{"compound": "MnNi6Al", "space_group": "Fm-3m", "method": "r2SCAN meta-GGA", "unit cell volume (Z = 4) [Å³]": 353.6, "volume per atom [Å³]": 11.05}
{"compound": "orthorhombic AgGaS2", "space_group": "Pmn2_1, #31", "method": "DFT (PBEsol)", "unit cell volume [Å³]": 169.6, "number of formula units Z": 2}
{"compound": "rock-salt MnO", "space_group": "Fm-3m", "method": "r2SCAN meta-GGA", "unit cell volume (8 atoms) [Å³]": 86.00}
{"compound": "As2AlB3N6", "space_group": "P3m1", "method": "PBE+D3(BJ)", "unit cell volume [Å³]": 130.4, "number of atoms in the cell": 12, "volume per atom [Å³]": 10.87}
{"compound": "orthorhombic La3O4Br", "space_group": "Cmcm, #63", "method": "r²SCAN+rVV10", "unit cell volume (32 atoms) [Å³]": 658.9}
{"compound": "SnHfMoS6", "space_group": "P3m1", "method": "rVV10", "unit cell volume (Z = 1) [Å³]": 194.0, "volume per atom [Å³]": 21.56}
{"compound": "orthorhombic K2AgAuZrTe4", "space_group": "C222, #21", "method": "SevenNet-l3i5 (machine-learned potential)", "unit cell volume [Å³]": 635.6, "number of atoms in the cell": 18}
{"compound": "Fe2OSeI2", "space_group": "P4mm", "method": "rev-vdW-DF2", "unit cell volume (6 atoms) [Å³]": 124.3}